DFT results

At the PET-OMAD-S (machine-learned potential) level, NaGe2 (P-3m1) shows a conventional cell volume of 70.21 Å³ and a number of atoms in the cell of 3. At the PBE level, gamma-CuTi (#129) shows a unit cell volume of 57.69 Å³, a number of atoms in the cell of 4 and a volume per atom of 14.42 Å³. At the r2SCAN+rVV10 level, Hg3ZnTe4 (P-43m) shows a unit cell volume of 263.6 Å³ and a number of formula units Z of 1. At the PBEsol level, Ni3Sb2Sn2 (#8) shows a cell volume of 248.8 Å³ and a number of formula units Z of 2. According to r2SCAN, Ni3W4 (#8) has a cell volume of 192.6 Å³ and a number of formula units Z of 2. According to HISS, TiPd5P (P4/mmm) has a unit cell volume of 102.9 Å³ and a number of formula units Z of 1. According to r2SCAN, CuF6Si (#2) has a volume of the unit cell (8 atoms) of 86.71 Å³ and a volume per atom of 10.84 Å³. According to PBE, Sc2Be3C3 (P63/mmc) has a volume of the unit cell of 153.1 Å³ and a number of formula units Z of 2.